Calculated properties

Au₅Ag in P4/mmm, No. 123 | DFT (r2SCAN) | volume of the conventional unit cell: 104.9 Å³ | number of atoms in the cell: 6
KInI₂ in R-3m, No. 166 | DFT (r2SCAN) | volume of the conventional unit cell (hexagonal axes, 12 atoms): 528.0 Å³ | volume per atom: 44.00 Å³
thallium(I) fluoride in I4/m, No. 87 | r²SCAN+rVV10 | volume of the conventional unit cell (Z = 8): 384.5 Å³
Mo₂SSe₂Te in Pm, No. 6 | rev-vdW-DF2 | volume of the conventional unit cell: 252.0 Å³ | number of formula units Z: 2 | volume per atom: 21.00 Å³
AgIn₆Bi in P4/mmm, No. 123 | GAM | volume of the conventional unit cell: 217.7 Å³ | number of formula units Z: 1 | volume per atom: 27.21 Å³
CrCo in P4/mmm | DFT (PBEsol) | volume of the conventional unit cell (2 atoms): 21.02 Å³
RhGeTe in Pbca | PET-OMat-S (machine-learned potential) | volume of the conventional unit cell (24 atoms): 485.6 Å³
Pt2Mo-type MoNi2 in Immm | r²SCAN-L | volume of the conventional unit cell: 73.39 Å³ | number of formula units Z: 2
α-alane | DFT (PBE) | volume of the conventional unit cell (hexagonal axes): 205.2 Å³ | number of atoms in the cell: 24 | volume per atom: 8.551 Å³
A15 Nb₃Bi | WC | volume of the conventional unit cell (8 atoms): 152.5 Å³ | volume per atom: 19.07 Å³
SiAsS in P-1 | r²SCAN+D4 | volume of the conventional unit cell (Z = 2): 140.4 Å³
In₄BiN₃ in P-43m, No. 215 | vdW-DF-cx | volume of the conventional unit cell: 164.6 Å³ | number of atoms in the cell: 8